Mo₂SbS₂ (P2₁/m, #11) | r2SCAN+rVV10, from the Fermi surface | mean plasma frequency: 2.69 eV
Hf₃Se₂Br₆ (P2/m, #10) | r2SCAN, from the Fermi surface | mean plasma frequency: 2.18 eV
Sc₂FeRh₅B₂ (P4/mbm, #127) | r2SCAN, from the Fermi surface | mean plasma frequency: 2.55 eV
LiSr₂Sn₃ (Pmmn, #59) | r2SCAN+rVV10, from the Fermi surface | mean plasma frequency: 3.64 eV
D024 TiPd₃ (P6₃/mmc, #194) | r2SCAN, from the Fermi surface | mean plasma frequency: 2.39 eV
CaSc₃Zn₈ (Pmmm, #47) | r2SCAN+rVV10, from the Fermi surface | mean plasma frequency: 4.51 eV
Ba₂Cd₂P (R3̄m, #166) | r2SCAN, from the Fermi surface | mean plasma frequency: 2.84 eV
BaAg₂CuTe₃ (P4/nmm, #129) | r2SCAN, from the Fermi surface | mean plasma frequency: 3.60 eV